First-principles data

SrP₂O₆ in #12
functional: DFT-r2SCAN
unit cell volume: 199.0 Å³
number of formula units Z: 2

MgAl₂SnO₆ in #146
functional: DFT (LDA)
unit cell volume (hexagonal axes): 286.5 Å³
number of formula units Z: 3

Sr₂Mg₁₂Pd₇ in #174
functional: DFT-r2SCAN
unit cell volume: 429.7 Å³
number of formula units Z: 1

Li₂Mg(CO₃)₂ in #2
functional: r²SCAN+rVV10
unit cell volume (11 atoms): 100.9 Å³
volume per atom: 9.170 Å³